DFT results

Calculations on S$_8$Zn$_9$ (space group Imm2, orthorhombic) with DFT-r2SCAN yield a volume of the conventional unit cell of 662.0 Å³ and a number of formula units Z of 2.
With rigid-ion Morse (force field), we obtain for GeO$_2$ (germanium(IV) oxide) (space group R32, rhombohedral) a conventional cell volume (hexagonal axes, 27 atoms) of 547.2 Å³.
With DFT (LDA), we obtain for Al$_2$O$_3$ (aluminum(III) oxide) (space group C2/c, monoclinic) a cell volume of 225.5 Å³ and a number of formula units Z of 4.
With r2SCAN+rVV10, we obtain for AgSn2TeSe3 (space group R-3m) a volume of the conventional unit cell (hexagonal axes, 42 atoms) of 1158 Å³.